DFT results

At the HSE06 level, the (111) face of triclinic Ba₂CuTeO₆ in P-1, #2 (outermost layer Ba, subsurface O, from the bulk band edges) shows a surface electron affinity of 1.95 eV.
According to HSE06, O on P's site next to P on In's site in zinc-blende InP in F-43m has an Eb (isolated defects minus complex) for Fermi level at the valence band maximum of 0.39 eV, an Eb (isolated defects minus complex) for Fermi level in the middle of the gap of 1.32 eV, an Eb (isolated defects minus complex) for Fermi level at the conduction band minimum of 1.84 eV and an Eb (isolated defects minus complex) for neutral defects of 1.84 eV.
According to PBEsol, tetragonal LaIn₂Al₂ in I4/mmm, #139 has a mass per unit volume of 5.929 g/cc, a mean distance to the closest neighbouring atom of 2.882 Å and a mean In–neighbor distance (5 nearest neighbors) of 2.740 Å.
According to r²SCAN, tetragonal Y₂Au₃GaAl₄ in P-4m2, #115 has a theoretical band-gap energy of 0.00 eV.
At the r²SCAN+D3(BJ) level, monoclinic AsSe₂ in C2/m, #12 shows a theoretical band-gap energy of 0.73 eV.
According to r²SCAN, tetragonal MgPd₇As₂Te₂ in I4/mmm, #139 has a quadrupole asymmetry parameter for tellurium of 0.00.
According to r²SCAN, triclinic PdV₃S₆ in P-1, #2 has a number of 4d electrons per palladium atom in filled states of 8.8, an occupied Pd 4d band centre relative to EF of -3.55 eV, a number of 3d electrons per vanadium atom in filled states of 3.7, an occupied V 3d band centre relative to EF of -2.40 eV, a number of 3p electrons per sulfur atom in filled states of 4.6 and an occupied S 3p band centre relative to EF of -3.74 eV.
At the r²SCAN+rVV10 level, amorphous Si66Mg26La8 oxide (remark: a learned potential made the glass; this method failed its lab check; its conductivities tend to be low) shows a thermal conductivity at room temperature from Allen-Feldman theory of 0.865 W/mK and a thermal diffusivity a (T = 300 K) of 0.436 mm²/s.
At the r²SCAN+SOC level, orthorhombic LaHg₃Si in Fmm2, #42 shows a DOS near EF (about ±0.4 eV) of 0.326 states/eV per atom.
At the r²SCAN level, LaSbO4 in C2/c shows a convex hull distance ΔE_hull of 43 meV per atom, a cohesive energy of 5.51 eV per atom, a mass per unit volume of 6.43 g/cc and a DFT+SOC formation energy of -2.531 eV per atom.
According to LDA, tetragonal TiWGe in P4/nmm, #129 (remark: doubtful: it includes the strain energy of another functional's geometry) has an E_form of -0.08 eV per atom.
At the RPBE level, the (110) face of monoclinic Pd₅Ge in C2/m, #12 shows a specific surface energy of 1.03 J m-2.
According to HSE03, Co2NiAl in P4/mmm (-1% uniaxial strain along [110]) has a magnetic moment of 0.85 μ_B/atom.
According to PBEsol, Zn2HgTe3 in I212121 has a DOS near EF (about ±0.4 eV) of 0.057 states/eV per atom and a ZnTe–HgTe mixing energy (P6422 endmembers as reference) of 9.496 meV per atom.
According to DD-RSH-CAM, v_Cu in rhombohedral Cu₆Hg₃As₄S₁₂ in R3, #146 (site 9b at 0.03 0.6 0) (remark: further charges may be stable) has a transition level ε(+/-) measured from the VBM of 0.06 eV and a transition level ε(+/-) measured down from the CBM of 1.45 eV.
According to PBE, hexagonal ReB₂ in P6₃/mmc, #194 has an E_form of -0.43 eV per atom.
At the r²SCAN level, the (001) surface of Hf3AlC in Cmcm shows a specific surface energy of 2.14 J m-2.
According to r²SCAN, Hg3BeS4 in R3m has a mass per unit volume of 6.676 g/cc, a mean distance to the closest neighbouring atom of 2.359 Å, a cell parameter a of 3.971 Å, a cell length c of 40.39 Å and a mean first-shell distance ⟨R⟩ for the S site of 2.457 Å.
At the r²SCAN+rVV10 with HSE06 band edges level, Hᵢ in orthorhombic Cu₂CdGeTe₂Se₂ in Fmm2, #42 (in the growth that favours it most) shows a defect formation energy E^f for a mid-gap Fermi level of 1.61 eV.
At the r²SCAN level, orthorhombic Pt₆Cu₅As in Immm, #71 shows a modulus of rigidity of 60.2 GPa, a Young's modulus E of 165 GPa, a ν of 0.37, a mass per unit volume of 15.7 g/cc, a B of 207 GPa and a universal anisotropy index A^U of 0.82.
According to r²SCAN+U, tetragonal ZnNi₂F₆ in P4₂/mnm, #136 has an electric field gradient (EFG) Vzz at zinc nuclei of 1.91 ×10²¹ V/m², a quadrupole asymmetry parameter for zinc of 0.19, a size of the Zn NMR quadrupolar coupling CQ of 5.65 MHz, a highest Zn NQR frequency of 1.68 MHz, an electric field gradient (EFG) Vzz at nickel nuclei of -0.97 ×10²¹ V/m² and a quadrupole asymmetry parameter for nickel of 0.13.
At the PBEsol level, trigonal In₃As₂Sb in P-3m1, #164 (+2.4% uniaxial strain along [0001]) shows a volume per atom of 24.4 Å³/atom.
According to r²SCAN, La3Au2 in I4/mmm has a DOS near EF (about ±0.2 eV) of 0.897 states/eV per atom.
At the r²SCAN+rVV10 level, orthorhombic Cr₂Te₂BrCl in Pmm2, #25 (at 300 K) (remark: metallic, and in good metals electrons carry most of the heat; the lattice part leaves out scattering by electrons, so may be too high) shows a κ_lat of 6.9 W/mK, a kL (no isotope scattering) of 7.2 W/mK, a lattice thermal conductivity including grain-boundary scattering (100 nm grains) of 4.4 W/mK, a lattice thermal diffusivity of 4.5 mm²/s, an isochoric heat capacity per unit volume of 1.54 MJ/(m³ K) and a heat-capacity-weighted anharmonic linewidth-to-frequency ratio in percent of 1.1.